formula  space group  functional  wavenumber of the highest-lying longitudinal polar phonon [cm⁻¹]
norbergite-type Fe3BO6  -  r²SCAN+U and HSE06  1090
CsTe2O6  R-3m  r²SCAN  736
CaMgZnF6  P-31c  r²SCAN  550
Sr3Al2P4  C2/c  r²SCAN  429